First-principles data

Compound	Symmetry	Functional	Net moment [μB/atom]
monoclinic InBe31PTe31	Cm	DFT-r2SCAN	0.0